DFT results

DFT (PBEsol) predicts that Fe₃Ni₃AlSb in Amm2, orthorhombic (remark: another spin order may be lower) has a magnetic moment of 6.25 μB per formula unit.